Sn₂O (P3̄m1, No. 164) by DFT-PBE => unit cell volume (3 atoms) 59.57 Å³
Co₄Cu (R3̄m, No. 166) by MACE-MPA-0 (machine-learned potential) => unit cell volume (hexagonal axes) 166.5 Å³, number of formula units Z 3
Ti₂IrGe₂ (P4/mnc, No. 128) by PET-MAD-S 1.6 (machine-learned potential) => unit cell volume (Z = 4) 308.2 Å³
Mg₂CdZnTe₄ (Cm, No. 8) by MACE-MPA-0 (machine-learned potential) => unit cell volume (16 atoms) 544.3 Å³, volume per atom 34.02 Å³
Bi₃O₄Br (P4/mmm, No. 123) by DFT (r2SCAN) => unit cell volume (8 atoms) 145.8 Å³, volume per atom 18.22 Å³
IrNiCu₂ (P4mm, No. 99) by DFT-PBEsol => unit cell volume 47.68 Å³, number of atoms in the cell 4
Sr₂PtTl₄In₄ (P4/mmm, No. 123) by DFT (r2SCAN) => unit cell volume 297.3 Å³, number of atoms in the cell 11, volume per atom 27.03 Å³
Ra₂NbVO₆ (I4/mmm, No. 139) by r2SCAN+U => unit cell volume 276.8 Å³, number of atoms in the cell 20, volume per atom 13.84 Å³
ZrRhPdAg (Pmmm, No. 47) by SOGGA => unit cell volume 62.88 Å³, number of formula units Z 1
Co₃Ge₂S₂ (R3̄m, No. 166) by DFT-PBEsol => unit cell volume (hexagonal axes) 276.9 Å³, number of formula units Z 3, volume per atom 13.19 Å³
Cu₂AuAsSe₄ (I4̄2m, No. 121) by HSE03 => unit cell volume 365.4 Å³, number of atoms in the cell 16
ZnHgSe2 (P3m1) by DFT (r2SCAN) => unit cell volume (4 atoms) 104.2 Å³, volume per atom 26.04 Å³